Simulation summary

* La₃Cu₃Bi₄ [I4̄3d, #220]: r2SCAN+rVV10 Vzz at the La nucleus 4.32 ×10²¹ V/m², EFG asymmetry parameter η at the La site 0.00, magnitude of CQ(La) 21.5 MHz, highest-frequency La NQR line 4.62 MHz, Vzz at the Cu nucleus -0.71 ×10²¹ V/m², EFG asymmetry parameter η at the Cu site 0.00
* NiIr [C2/m, #12]: DFT (r2SCAN) Vzz at the Ni nucleus 1.74 ×10²¹ V/m², EFG asymmetry parameter η at the Ni site 0.34, magnitude of CQ(Ni) 6.82 MHz, highest-frequency Ni NQR line 3.47 MHz